hexagonal Mg<sub>6</sub>PtGa<sub>2</sub> (P-62m) was studied in r²SCAN, where its N_5d(E<sub>F</sub>) of Pt in states/(eV·Pt atom) equals 0.15, its N_4s(E<sub>F</sub>) of Ga in states/(eV·Ga atom) equals 0.042 and its N_4p(E<sub>F</sub>) of Ga in states/(eV·Ga atom) equals 0.68.